DFT results

| compound | symmetry | theory | result |
|---|---|---|---|
| Au2In4Sr | Cmmm | r²SCAN | free-carrier plasma energy without interband screening 5.96 eV; lowest unscreened intraband plasma energy over electric-field directions 4.37 eV; lowest volume plasmon energy E_p 11.01 eV; −ε′/ε″ (633 nm) 0.90; percentage of solar radiation absorbed by an opaque slab 23 %; T_lum (film thickness 10 nm) 17 % |
| Ba(BF4)2 | C2/m | HSE | high-frequency dielectric constant 1.97; refractive index (RI) 1.41; birefringence 0.015; sub-gap reflectivity R 0.028; electronic polarizability α_e 8.11 Å³ per formula unit |
| Ca2F8Zr | I-42m | r²SCAN | NN Zr–F separation 2.02 Å; NN Ca–F separation 2.19 Å |
| AgB2HfO6 | C2/c | r²SCAN | V_zz(B) 2.65 ×10²¹ V/m²; η_Q(B) 0.19; B NQCC (absolute value) 2.60 MHz; frequency of the uppermost B NQR line 1.31 MHz |